| crystal | space group | functional | excess energy of the non-polar reference phase over the polar crystal [meV per atom] |
|---|---|---|---|
| orthorhombic SnCaBaSb2 | Cmc21 | r2SCAN+rVV10 | 68.5 |